DFT results

We ran PBE+SOC on rock-salt TlCl [Fm-3m] and found that its unit cell volume (8 atoms) is 276.3 Å³ and its volume per atom is 34.54 Å³.

When Ag [Im-3m] is calculated with GGA-PBE, the unit cell volume is 35.84 Å³, the number of atoms in the cell is 2 and the volume per atom is 17.92 Å³.

We ran r2SCAN meta-GGA on Sr2SnPbO6 [Fm-3m] and found that its unit cell volume (40 atoms) is 571.7 Å³.

When triclinic AlGaCu2SeS3 [P1, No. 1] is calculated with GGA-PBEsol, the unit cell volume is 151.3 Å³ and the number of formula units Z is 1.